Simulation summary

Ag4Ge2Te5S [Cm] was studied in DFT-PBEsol, where its cell volume V equals 686.5 Å³, its number of formula units Z equals 2 and its volume per atom equals 28.61 Å³. Within DFT-PBEsol, Eu2H3Br [P-3m1] is found to have a volume of the unit cell (6 atoms) of 93.67 Å³ and a volume per atom of 15.61 Å³. HgCdSeTe [R3m] was studied in DFT-PBE, where its volume of the unit cell (hexagonal axes) equals 400.0 Å³ and its number of atoms in the cell equals 12. Nb3S5 (niobium sulfide) [P1] was studied in DFT-PBE, where its volume of the unit cell (16 atoms) equals 295.7 Å³. CaC2 (calcium carbide) [Cmcm] was studied in DFT-PBE, where its volume of the conventional unit cell (Z = 4) equals 156.8 Å³. CuFeS2O8 [C2/m] was studied in PET-OMat-S (machine-learned potential), where its unit cell volume equals 287.8 Å³, its number of atoms in the cell equals 24 and its volume per atom equals 11.99 Å³. Within r2SCAN+D4, delafossite LaCuO2 [R-3m] is found to have a unit cell volume (hexagonal axes) of 215.5 Å³, a number of formula units Z of 3 and a volume per atom of 17.96 Å³. CdZn3Se3Te [R3m] was studied in DFT (r2SCAN), where its volume of the unit cell (hexagonal axes) equals 614.7 Å³, its number of formula units Z equals 3 and its volume per atom equals 25.61 Å³. BaAg2GeSeS3 [Cm] was studied in DFT (r2SCAN), where its unit-cell volume (16 atoms) equals 390.9 Å³. LaAlO3 (lanthanum aluminum oxide) [Imma] was studied in vdW-DF3-opt1, where its volume of the unit cell equals 218.0 Å³, its number of formula units Z equals 4 and its volume per atom equals 10.90 Å³. the Mg-Au-Al compound MgAu2Al [I4/mmm] was studied in DFT (r2SCAN), where its unit-cell volume equals 132.8 Å³ and its number of formula units Z equals 2. Within PET-OMat-S (machine-learned potential), InGa4PN3Sb [Cm] is found to have a cell volume of 340.1 Å³ and a number of atoms in the cell of 20.